Computed values

[r²SCAN] LiLaGe2 [Pnma]: phonon cutoff energy = 48 meV